Simulation summary

AlPSeS3 (space group No. 1) | r²SCAN | isochoric heat capacity (50 K) 33.0 J/(mol K) | isochoric heat capacity (100 K) 67.2 J/(mol K) | isochoric heat capacity (200 K) 108.0 J/(mol K) | isochoric heat capacity (298 K) 126.6 J/(mol K) | isochoric heat capacity (600 K) 142.8 J/(mol K) | isochoric heat capacity (1000 K) 147.0 J/(mol K)
ScGe3 (space group No. 221) | r²SCAN | energy above hull 227 meV/atom | cohesive energy 4.14 eV/atom | states at Fermi level 0.55 per eV per atom | unenhanced Sommerfeld coefficient 5.16 mJ/(mol K²) | density 6.05 g/cm³
YMnSi (space group No. 129) | r²SCAN | vibrational entropy (50 K) 5.1 J/(mol K) | vibrational entropy (100 K) 23.7 J/(mol K) | vibrational entropy (200 K) 60.3 J/(mol K) | vibrational entropy (298 K) 86.7 J/(mol K) | vibrational entropy (600 K) 136.5 J/(mol K) | vibrational entropy (1000 K) 174.3 J/(mol K)
Ba2Rh5Sb4 (space group No. 69) | r²SCAN | energy above hull 92 meV/atom | cohesive energy 4.42 eV/atom | states at Fermi level 0.57 per eV per atom | unenhanced Sommerfeld coefficient 14.7 mJ/(mol K²) | density 8.30 g/cm³ | formation energy with spin-orbit coupling -0.651 eV/atom
MgZr4Cu (space group No. 123) | r²SCAN | energy above hull 12 meV/atom | cohesive energy 4.79 eV/atom | states at Fermi level 0.65 per eV per atom | unenhanced Sommerfeld coefficient 9.12 mJ/(mol K²) | density 5.89 g/cm³
Ba2Pt3NbO12 (space group No. 5) | r²SCAN | energy above hull 103 meV/atom | cohesive energy 5.01 eV/atom | states at Fermi level 0.19 per eV per atom | unenhanced Sommerfeld coefficient 8.1 mJ/(mol K²) | density 7.27 g/cm³ | formation energy with spin-orbit coupling -1.606 eV/atom
Sr3Pt3Ga2 (space group No. 62) | r²SCAN | energy above hull 0.0 meV/atom | cohesive energy 4.45 eV/atom | states at Fermi level 0.27 per eV per atom | unenhanced Sommerfeld coefficient 5.12 mJ/(mol K²) | density 8.56 g/cm³ | formation energy with spin-orbit coupling -0.901 eV/atom
ordered AlP0.25As0.75 (space group No. 115) | r²SCAN | lowest optical phonon at the zone centre (negative if imaginary) 90.27 cm⁻¹ | mean linear thermal expansion coefficient at 300 K 4.159 10⁻⁶/K | mean Grüneisen parameter at 300 K 0.619 | heat capacity at constant pressure at 300 K 43.28 J/(mol K) | entropy at 298.15 K 49.70 J/(mol K)
tetragonal double perovskite Sr2GaSbO6 | r²SCAN | isochoric heat capacity (50 K) 34 J/(mol K) | isochoric heat capacity (100 K) 93 J/(mol K) | isochoric heat capacity (200 K) 165 J/(mol K) | isochoric heat capacity (298 K) 200 J/(mol K) | isochoric heat capacity (600 K) 234 J/(mol K) | isochoric heat capacity (1000 K) 244 J/(mol K)
Cu2PdO3 (space group No. 66) | harmonic phonons (r2SCAN+U, with PBEsol+U's Born charges) | ratio of the lowest phonon gap's upper edge to its lower (1 if there is no gap) by r2SCAN+U 1.02 | zero-point energy by r2SCAN+U 64.8 meV per atom | vibrational entropy at 298 K by r2SCAN+U 118.8 J/(mol K) | harmonic heat capacity at 298 K by r2SCAN+U 115.2 J/(mol K)
V3Mo (space group No. 225) | r²SCAN | energy above hull 14 meV/atom | cohesive energy 4.98 eV/atom | states at Fermi level 1.31 per eV per atom | unenhanced Sommerfeld coefficient 12.32 mJ/(mol K²) | density 7.42 g/cm³
Sr2Ag2In (space group No. 127) | r²SCAN | energy above hull 53 meV/atom | cohesive energy 2.69 eV/atom | states at Fermi level 0.55 per eV per atom | unenhanced Sommerfeld coefficient 6.50 mJ/(mol K²) | density 5.83 g/cm³
β-Ca2SiO4 | a learned potential, harmonic, on a structure that the potential relaxed and DFT didn't | ratio of the lowest phonon gap's upper edge to its lower (1 if there is no gap) by a learned potential 1.06 | zero-point energy by a learned potential 77.1 meV per atom | vibrational entropy at 298 K by a learned potential 123.9 J/(mol K) [measured: standard entropy 124.26 J/(mol K) (β-larnite, 298 K)]
amorphous Zr55Si37La8 oxide | r2SCAN+rVV10 (remark: a learned potential made the glass) | vibrational entropy at 300 K 2.10 k_B per atom | zero-point energy 80.4 meV/atom
SrMnIrP2 (space group No. 119) | r²SCAN | energy above hull 98 meV/atom | cohesive energy 4.70 eV/atom | states at Fermi level 0.28 per eV per atom | unenhanced Sommerfeld coefficient 3.30 mJ/(mol K²) | density 7.10 g/cm³ | formation energy with spin-orbit coupling -0.911 eV/atom
CaIr3Ga2 (space group No. 191) | r²SCAN | energy above hull 34 meV/atom | cohesive energy 5.41 eV/atom | states at Fermi level 0.60 per eV per atom | unenhanced Sommerfeld coefficient 8.46 mJ/(mol K²) | density 12.16 g/cm³ | formation energy with spin-orbit coupling -0.540 eV/atom
TaTiMoPd (space group No. 99) | PBEsol+DMFT | electronic heat capacity coefficient γ 7.720 mJ/(mol K²)
amorphous Ni83B17 | r²SCAN (remark: a learned potential made the glass) | vibrational entropy at 300 K 3.15 k_B per atom | zero-point energy 46.5 meV/atom
La2Ni4InGa3 (space group No. 115) | r²SCAN | energy above hull 34 meV/atom | cohesive energy 4.26 eV/atom | states at Fermi level 0.69 per eV per atom | unenhanced Sommerfeld coefficient 16.3 mJ/(mol K²) | density 7.68 g/cm³
FeB2 (space group Pnma) | r2SCAN, harmonic | ratio of the lowest phonon gap's upper edge to its lower (1 if there is no gap) by r2SCAN 1.18 | zero-point energy by r2SCAN 93.5 meV per atom | vibrational entropy at 298 K by r2SCAN 31.2 J/(mol K)
MgZrO3 (space group No. 161) | r²SCAN | isochoric heat capacity (50 K) 7.5 J/(mol K) | isochoric heat capacity (100 K) 30.5 J/(mol K) | isochoric heat capacity (200 K) 73.0 J/(mol K) | isochoric heat capacity (298 K) 94.5 J/(mol K) | isochoric heat capacity (600 K) 115.5 J/(mol K) | isochoric heat capacity (1000 K) 121.5 J/(mol K)
Ag7ZnF12 (space group R-3) | r²SCAN | vibrational entropy (50 K) 124 J/(mol K) | vibrational entropy (100 K) 290 J/(mol K) | vibrational entropy (200 K) 546 J/(mol K) | vibrational entropy (298 K) 724 J/(mol K) | vibrational entropy (600 K) 1056 J/(mol K) | vibrational entropy (1000 K) 1308 J/(mol K)
Zr6RhGe2 (space group No. 189) | r²SCAN | energy above hull 51 meV/atom | cohesive energy 5.94 eV/atom | states at Fermi level 1.17 per eV per atom | unenhanced Sommerfeld coefficient 24.84 mJ/(mol K²) | density 7.29 g/cm³
CaRh2As2 (space group No. 139) | r²SCAN | energy above hull 38 meV/atom | cohesive energy 4.58 eV/atom | states at Fermi level 0.53 per eV per atom | unenhanced Sommerfeld coefficient 6.25 mJ/(mol K²) | density 7.29 g/cm³